When Nd2Fe15Co2 in R-3m, rhombohedral is calculated with r²SCAN+DMFT at 600 K with a fixed double counting, paramagnetic (remark: 4f levels left out; 4f moments left out), the DMFT bandgap E_g in the PM phase is 0.0 eV, the max. local √⟨m_z²⟩ (DMFT) is 2.29 μ_B and the max. long-lived local moment m_z (DMFT, PM phase) is 1.58 μ_B.
We ran r²SCAN+U on cubic Cu3B7O13Br boracite and found that its energy above the hull (EAH) is 0.0 meV/atom and its calculated density is 4.31 g/cm³.
When the point defect Cu_{i} in O-form P2O5 is calculated with r²SCAN with HSE06 band edges, the unpaired-electron count n_unp at a net charge of +2 is 1, the unpaired-electron count n_unp at a net charge of +1 is 0.00 and the unpaired-electron count n_unp at a net charge of -1 is 0.00.
When MgCdGe in F-43m, cubic is calculated with PET-OMAD-S (machine-learned potential) (remark: without LO-TO splitting), the maximum zone-center phonon frequency (no LO-TO splitting) is 205 1/cm.